formula & space group & method & E_above_hull [meV per atom] & cohesive energy per atom [eV/atom] & N(E$_F$) [per eV per atom] & band value of the electronic specific heat coefficient [mJ/(mol K²)] & density [g/cm³] \\
\hline
La2SeCl2 & R-3m & r2SCAN+rVV10 & 35 & 5.17 & 0.44 & 5.20 & 4.89 \\
monoclinic Ca$_4$Pd$_4$Ga$_3$ intermetallic & C2/c, monoclinic & DFT-r2SCAN & 0.0 & 3.81 & 0.47 & 12.1 & 5.74 \\